Computed values

MgLaTl in P-62m by DFT (PBE) → cell volume 260.9 Å³, number of atoms in the cell 9
NaNdO2 in I41/amd by r2SCAN meta-GGA → cell volume (16 atoms) 246.4 Å³